First-principles data

We ran PET-OMat-S (machine-learned potential) on InAl4 (I4/mmm) and found that its cell volume V is 187.4 Å³, its number of formula units Z is 2 and its volume per atom is 18.74 Å³. When C2NbSi (P3m1, No. 156) is calculated with DFT (PBE), the cell volume V (4 atoms) is 49.65 Å³. We ran PET-OMat-S+D3(BJ) (machine-learned potential) on rubidium mercury scandium fluoride (RbHgScF6) (P312, No. 149) and found that its cell volume V (Z = 1) is 173.7 Å³. When Ca2OsO6 (P-3) is calculated with DFT (PBEsol), the cell volume V (9 atoms) is 103.7 Å³ and the volume per atom is 11.52 Å³. When C3Hf3N2Nb2 (I4/mmm, No. 139) is calculated with DFT (PBEsol), the cell volume V (Z = 2) is 228.8 Å³ and the volume per atom is 11.44 Å³. When intermetallic Ti2NbIn (Cmmm, No. 65) is calculated with MACE-MPA-0 (machine-learned potential), the cell volume V is 147.9 Å³, the number of formula units Z is 2 and the volume per atom is 18.49 Å³. We ran PET-MAD-S 1.6 (machine-learned potential) on potassium indium sulfide (KInS) (Cmcm, No. 63) and found that its cell volume V is 352.4 Å³ and its number of atoms in the cell is 12. When AsBeCs4P (R3m, No. 160) is calculated with rSCAN, the cell volume V (hexagonal axes) is 889.4 Å³ and the number of atoms in the cell is 21. We ran HSEsol on barium zinc silicide (BaZn2Si) (P63/mmc, No. 194) and found that its cell volume V is 184.2 Å³ and its number of atoms in the cell is 8. We ran r2SCAN+rVV10 on cubic CoF6Zr and found that its cell volume V is 517.7 Å³ and its number of atoms in the cell is 32. When Al2GeO6Zn (P-3m1, No. 164) is calculated with PBE+D3(BJ), the cell volume V is 107.5 Å³, the number of formula units Z is 1 and the volume per atom is 10.75 Å³. When gold scandium oxide (AuScO2) (R-3m, No. 166) is calculated with DFT (r2SCAN), the cell volume V (hexagonal axes) is 165.6 Å³ and the number of formula units Z is 3. We ran DFT (r2SCAN) on titanium platinum antimonide (Ti6PtSb2) (P-62m, No. 189) and found that its cell volume V is 162.7 Å³ and its number of atoms in the cell is 9. We ran PET-OMAD-S (machine-learned potential) on intermetallic ZnZr4In5 (P4/mmm, No. 123) and found that its cell volume V (10 atoms) is 208.0 Å³ and its volume per atom is 20.80 Å³. We ran DFT (PBEsol) on InLuO8Sb2 (Cm, No. 8) and found that its cell volume V (Z = 2) is 349.1 Å³. When CuRuCo4Ni4 (P2/m) is calculated with DFT (r2SCAN), the cell volume V (10 atoms) is 110.8 Å³ and the volume per atom is 11.08 Å³. We ran DFT (r2SCAN) on zinc blende Si0.5Ge0.5 (F-43m, No. 216) and found that its cell volume V is 170.6 Å³, its number of atoms in the cell is 8 and its volume per atom is 21.32 Å³. When elpasolite AlH6K2Na is calculated with DFT (r2SCAN), the cell volume V is 518.4 Å³ and the number of formula units Z is 4. We ran DFT (PBE) on CuHgSTe (R3m, No. 160) and found that its cell volume V (hexagonal axes, 24 atoms) is 617.5 Å³. When Cu2HgSiSSe3 (Cm) is calculated with DFT (PBEsol), the cell volume V is 338.8 Å³, the number of formula units Z is 2 and the volume per atom is 21.17 Å³. When Ru11Co (Pmm2) is calculated with SevenNet-0 (machine-learned potential), the cell volume V is 165.4 Å³, the number of formula units Z is 1 and the volume per atom is 13.78 Å³. When NaGaTe2 (I-42d) is calculated with MACE-MPA-0 (machine-learned potential), the cell volume V (16 atoms) is 552.1 Å³. When silver bismuth oxide (Ag5BiO5) (C2/m, No. 12) is calculated with DFT (PBEsol), the cell volume V (22 atoms) is 310.5 Å³. When InBAlN3 (Cm) is calculated with DFT (PBE), the cell volume V (Z = 4) is 262.2 Å³.